{"compound": "I-4 Cu2ZnSnS4(100) on Cmcm Ta3N5(110)", "method": "r2SCAN+rVV10", "work of separation per unit area [J m⁻²]": 0.77, "smallest cross-interface atomic separation [Å]": 1.72, "interface dipole barrier [eV]": 0.67}
{"compound": "P63/mmc manganese arsenide (10-11) grown on Pbcn ditungsten carbide (010)", "method": "r2SCAN+rVV10", "work of separation per unit area [J m⁻²]": 3.75, "smallest cross-interface atomic separation [Å]": 1.99, "ΔΦ (MnAs relative to W2C) [eV]": -1.23}
{"compound": "film of copper(111) on Sr-ended strontium stannate (010)", "method": "r2SCAN+rVV10", "remark": "this method failed a lab check: a work of adhesion's change between two substrates", "interface separation energy [J m⁻²]": 0.82, "metal–substrate work of adhesion W_a (not exceeding 2σ_metal) [J m⁻²]": 0.82, "contact angle [°]": 124}
{"compound": "Fm-3m iridium(110) grown on F-43m gallium phosphide (110)", "method": "r2SCAN+rVV10", "remark": "this method failed a lab check: work of separation", "work of separation per unit area [J m⁻²]": 3.79}
{"compound": "P42/mnm magnesium fluoride (110) grown on Pnma calcium orthogermanate (101), fit 2", "method": "r2SCAN+rVV10", "work of separation per unit area [J m⁻²]": 0.941, "smallest cross-interface atomic separation [Å]": 1.94, "interface dipole barrier [eV]": 1.54}
{"compound": "P4/nmm actinium oxychloride (001) grown on Pm-3m strontium zirconate (100)", "method": "r2SCAN+rVV10", "work of separation per unit area [J m⁻²]": 0.663, "smallest cross-interface atomic separation [Å]": 2.82, "interface dipole barrier [eV]": 1.23}
{"compound": "P-6m2 tungsten carbide (10-10) grown on F-43m VFeSb(100)", "method": "r2SCAN+rVV10", "remark": "this method failed a lab check: work of separation", "work of separation per unit area [J m⁻²]": 3.51}
{"compound": "I41/amd Zr9S2(001) grown on Fm-3m cobalt disilicide (111)", "method": "r2SCAN+rVV10", "work of separation per unit area [J m⁻²]": 4.20, "smallest cross-interface atomic separation [Å]": 2.53, "ΔΦ (Zr9S2 relative to CoSi2) [eV]": -1.56}
{"compound": "Fm-3m Ag(111) on P6/mmm YCo5(0001)", "method": "r2SCAN+rVV10", "work of separation per unit area [J m⁻²]": 3.22, "smallest cross-interface atomic separation [Å]": 2.68, "ΔΦ (Ag relative to YCo5) [eV]": 0.03}
{"compound": "Cmcm La3TaO7(110) grown on P-3m1 AgScSe2(10-10), fit 2", "method": "r2SCAN+rVV10", "work of separation per unit area [J m⁻²]": 1.21, "smallest cross-interface atomic separation [Å]": 1.88, "interface dipole barrier [eV]": -1.60}
{"compound": "P41212 Ti5Si4(001) grown on P63/mmc Ta4AlC3(0001)", "method": "r2SCAN+rVV10", "work of separation per unit area [J m⁻²]": 3.75, "smallest cross-interface atomic separation [Å]": 2.46, "ΔΦ (Ti5Si4 relative to Ta4AlC3) [eV]": -0.54}
{"compound": "I4/mcm titanium diantimonide (110) grown on P-1 HZO(110) [baddeleyite (110)]", "method": "r2SCAN+rVV10", "remark": "this method failed a lab check: work of separation", "work of separation per unit area [J m⁻²]": 0.98}
{"compound": "Pnma cesium sulfide (001) grown on I-42d silver gallium sulfide (101), fit 2", "method": "r2SCAN+rVV10", "work of separation per unit area [J m⁻²]": 0.731, "smallest cross-interface atomic separation [Å]": 2.21, "interface dipole barrier [eV]": -2.56}
{"compound": "Fm-3m calcium selenide (100) grown on P42/mnm magnesium fluoride (100)", "method": "r2SCAN+rVV10", "work of separation per unit area [J m⁻²]": 0.45, "smallest cross-interface atomic separation [Å]": 2.29, "interface dipole barrier [eV]": -0.34}
{"compound": "Pt(001) on ZrO2-ended BaZrO3(001) (cubic perovskite structure)", "method": "r2SCAN+rVV10", "remark": "this method failed a lab check: a work of adhesion's change between two substrates", "interface separation energy [J m⁻²]": 1.60, "metal–substrate work of adhesion W_a (not exceeding 2σ_metal) [J m⁻²]": 1.60, "contact angle [°]": 111}
{"compound": "Pnma germanium selenide (100) grown on P-4m2 HgCdTe2(100) [zincblende (110)]", "method": "r2SCAN+rVV10", "work of separation per unit area [J m⁻²]": 0.237, "smallest cross-interface atomic separation [Å]": 3.23, "interface dipole barrier [eV]": 0.179}
{"compound": "Fm-3m Au(110) on I-42d CdSiAs2(101)", "method": "r2SCAN+rVV10", "remark": "this method failed a lab check: work of separation", "work of separation per unit area [J m⁻²]": 1.41}
{"compound": "Pnma molybdenum trioxide (100) grown on F-43m boron phosphide (110)", "method": "r2SCAN+rVV10", "work of separation per unit area [J m⁻²]": 1.01, "smallest cross-interface atomic separation [Å]": 1.38, "interface dipole barrier [eV]": 1.06}
{"compound": "film of silver(001) on zirconium monosilicide (210)", "method": "r2SCAN+rVV10", "interface separation energy [J m⁻²]": 2.11, "metal–substrate work of adhesion W_a (not exceeding 2σ_metal) [J m⁻²]": 2.11, "contact angle [°]": 51, "interfacial separation [Å]": 1.87}
{"compound": "P-31m SrSb2O6(10-11) on I4/mmm Bi2O2Se(112)", "method": "r2SCAN+rVV10", "work of separation per unit area [J m⁻²]": 0.807, "smallest cross-interface atomic separation [Å]": 2.02, "interface dipole barrier [eV]": 0.990}
{"compound": "P42/mnm iridium oxide (110) grown on Pnma IrGe(101)", "method": "r2SCAN+rVV10", "work of separation per unit area [J m⁻²]": 2.29, "smallest cross-interface atomic separation [Å]": 1.85, "ΔΦ (IrO2 relative to IrGe) [eV]": 0.97}
{"compound": "C2/m CuAl(11-2) grown on P63/mmc molybdenum disulfide (0001)", "method": "r2SCAN+rVV10", "remark": "this method failed a lab check: work of separation", "work of separation per unit area [J m⁻²]": 0.683}
{"compound": "Fm-3m Co2FeAl(110) grown on F-43m titanium nickel tin (110)", "method": "r2SCAN+rVV10", "remark": "this method failed a lab check: work of separation", "work of separation per unit area [J m⁻²]": 4.44}
{"compound": "R-3m aluminum carbide (0001) grown on P-3m1 calcium iodide (0001)", "method": "r2SCAN+rVV10", "work of separation per unit area [J m⁻²]": 0.236, "smallest cross-interface atomic separation [Å]": 3.50, "interface dipole barrier [eV]": 0.184}